formula  space group  system  method  ΔE vs. competing-phase mixture (PBEsol) [meV atom⁻¹]
Al4C4Si  #62  compare: mixture  PBEsol against the same mixture relaxed again  29